Task: estimate the DFT (r2SCAN) result for Mg8GaSb7F40 [P1].
Answer: net moment per formula unit 0.00 μB

Q: What does r2SCAN+rVV10 give for rock-salt ZrC [Fm-3m]?
A: The total spin moment per formula unit is 0.00 μB.

Task: estimate the hybrid DFT (HSE06) result for Heusler MnCo2Ge.
Answer: magnetic moment 5.38 μB/formula unit

Q: What does DFT (r2SCAN) give for GaHf4S8 [R-3m]?
A: The magnetic moment per formula unit is 0.00 μB.

Q: What does optB86b-vdW give for Ba2SrRuSe6 [I4/m] (remark: another spin order may be lower)?
A: The total spin moment per formula unit is 0.55 μB.

Task: estimate the r2SCAN+rVV10 result for Cs2Ni33Ge15 [P-3m1] (remark: the magnetic order is undecided).
Answer: magnetic moment 1.06 μB/formula unit

Task: estimate the PBE0 result for MnSiN2 [Pna21].
Answer: magnetic moment 0.00 μB/formula unit

Task: estimate the DFT (r2SCAN) result for Zr2Mn3Cu [R-3m].
Answer: magnetic moment 7.63 μB per formula unit

Task: estimate the DFT (r2SCAN) result for Na3V4O12 [P1].
Answer: total moment μ_tot 0.00 μB per formula unit

Task: estimate the DFT (r2SCAN) result for Li3V8ZnO16 [P-4m2].
Answer: total magnetic moment 0.00 μB/formula unit

Q: What does DFT (PBE) give for Cs2O [P-62m]?
A: The total moment μ_tot is 0.00 μB per formula unit.

Q: What does DFT (r2SCAN) give for Ni3Al [P-3m1]?
A: The total spin moment per formula unit is 0.00 μB.